{"formula": "CoNi3SiGe3", "sg": "Pm", "xc": "r2SCAN", "cell volume [Å³]": 102.5, "number of atoms in the cell": 8}
{"formula": "FeNbTi2", "sg": "Cmmm", "xc": "PBEsol", "cell volume [Å³]": 117.7, "number of atoms in the cell": 8}
{"formula": "AlSbP2F2", "sg": "P2/m", "xc": "PET-MAD-S 1.6 (machine-learned potential)", "cell volume (Z = 1) [Å³]": 115.0}
{"formula": "BiAsSe4", "sg": "I41/a", "xc": "PBE", "cell volume (Z = 4) [Å³]": 678.8}
{"formula": "TiZr3N4", "sg": "I4/mmm", "xc": "MACE-MPA-0 (machine-learned potential)", "cell volume [Å³]": 187.0, "number of formula units Z": 2}
{"formula": "InNaGeO4", "sg": "I-4", "xc": "PBEsol", "cell volume [Å³]": 226.1, "number of atoms in the cell": 14}
{"formula": "Sb2O2S", "sg": "Pnnm", "xc": "HSE06", "cell volume (10 atoms) [Å³]": 173.2}
{"formula": "Bi3YO4Se2", "sg": "Amm2", "xc": "HSE06", "cell volume (20 atoms) [Å³]": 363.1}
{"formula": "CoFeVGe", "sg": "P4mm", "xc": "r2SCAN", "cell volume [Å³]": 48.09, "number of atoms in the cell": 4}
{"formula": "PdAu2Sb4", "sg": "C2/m", "xc": "r2SCAN", "cell volume (Z = 2) [Å³]": 331.2}
{"formula": "TiRbCsF6", "sg": "P312", "xc": "r2SCAN", "cell volume [Å³]": 202.6, "number of atoms in the cell": 9}
{"formula": "LiCuAg6O4", "sg": "I222", "xc": "PBE", "cell volume [Å³]": 355.6, "number of atoms in the cell": 24, "volume per atom [Å³]": 14.82}